According to r²SCAN+SOC, AgGaTe2 in R3m has a volume of the conventional unit cell (hexagonal axes, 12 atoms) of 376.5 Å³. According to r2SCAN meta-GGA, CaZn₂P₂ in #164 has a unit cell volume of 95.02 Å³ and a number of formula units Z of 1.